{"formula": "intermetallic Sc₅Pb₃", "sg": "P6₃/mcm", "xc": "DFT (r2SCAN)", "ρ_calc [g/cm³]": 7.24}
{"formula": "CeNiGe", "sg": "P63/mmc", "xc": "DFT (r2SCAN)", "nearest-neighbour Ni–Ge distance [Å]": 2.41, "nearest-neighbour Ce–Ni distance [Å]": 3.08}
{"formula": "HfAgZn", "sg": "P-6m2", "xc": "DFT (r2SCAN)", "enthalpy of formation [eV per atom]": -0.09}
{"formula": "MgHg4SeTe4", "sg": "Imm2", "xc": "PET-MAD-S 1.6 (machine-learned potential)", "mean atomic volume [Å^3/atom]": 33.8}
{"formula": "FrZnCmTe₃", "sg": "Cmcm", "xc": "r2SCAN+rVV10", "average electron effective mass [mₑ]": 0.67}
{"formula": "intermetallic Nb₆AuAl", "sg": "Pm3̄", "xc": "DFT (r2SCAN)", "Re εr at 633 nm wavelength": -9.5, "ε2 at 633 nm": 30}
{"formula": "ordered Rb₀.₈Na₀.₂H", "sg": "R3̄m", "xc": "DFT-PBEsol", "remark": "doubtful", "hole conductivity effective mass (directional harmonic mean) [mₑ]": 1.455}
{"formula": "scandium aluminum boride Sc₃AlB₈", "sg": "P6/mmm", "xc": "DFT (r2SCAN)", "ρ_calc [g/cm³]": 3.58, "E_hull (compound itself excluded from the hull) [meV atom⁻¹]": 42, "energy of cohesion [eV per atom]": 6.14, "electronic density of states at the Fermi level N(EF) [per eV per atom]": 0.23}
{"formula": "PtTeCl₂", "sg": "P1̄", "xc": "hybrid DFT (HSE06)", "calculated minimum direct energy gap [eV]": 1.90, "calculated Eg (with SOC) [eV]": 1.77, "calculated smallest same-k valence-to-conduction gap with SOC [eV]": 1.84}
{"formula": "Y4AsTe2Se", "sg": "P2/m", "xc": "r2SCAN+rVV10", "yttrium 4d density of states at the Fermi energy per eV per yttrium atom": 0.63, "arsenic 4s density of states at the Fermi energy per eV per arsenic atom": 0.006, "arsenic 4p density of states at the Fermi energy per eV per arsenic atom": 0.054, "tellurium 5s density of states at the Fermi energy per eV per tellurium atom": 0.004, "tellurium 5p density of states at the Fermi energy per eV per tellurium atom": 0.077, "selenium 4p density of states at the Fermi energy per eV per selenium atom": 0.045}
{"formula": "enargite Cu₃AsS₄(010) with an orthorhombic RuB₂(001) overlayer", "xc": "r2SCAN+rVV10", "closest atomic contact across the interface [Å]": 1.91, "dipole potential step across the interface [eV]": -1.64}
{"formula": "strontium bismuth gallium oxide SrBiGaO₄", "sg": "Cmcm", "xc": "r2SCAN shifted to the HSE06 gap", "long-wavelength limit of the optical refractive index n∞": 2.03, "ion-clamped dielectric constant": 4.14, "RI at 589 nm": 2.11, "Δn(λ → ∞)": 0.153, "Δn at 589 nm": 0.175, "Abbe value": 18}
{"formula": "intermetallic CaPt₄Zn₈", "sg": "I4/mmm", "xc": "DFT (r2SCAN)", "shear modulus G [GPa]": 47.0, "Young modulus [GPa]": 125, "Poisson's ratio": 0.33, "ρ_calc [g/cm³]": 10.8, "bulk modulus of elasticity [GPa]": 125, "elastic anisotropy index Aᵁ": 1.5}
{"formula": "BaZnTe₂O₇", "sg": "Ama2", "case": "V_Te, 4b site (0.25, 0.43, 0.25)", "xc": "DD-RSH-CAM", "ε(2+/+) − Ev [eV]": 0.59, "Ec − ε(2+/+) [eV]": 4.60, "ε(+/0) − Ev [eV]": 2.69, "Ec − ε(+/0) [eV]": 2.50}
{"formula": "NaMnPdO4", "sg": "Imma", "xc": "r2SCAN+U", "splitting between the top valence band and the next same-spin band [eV]": 0.90}
{"formula": "La7CoBr12", "sg": "R-3", "xc": "r2SCAN+rVV10", "hull distance [meV atom⁻¹]": 28, "energy of cohesion [eV per atom]": 4.49, "ρ_calc [g/cm³]": 4.83}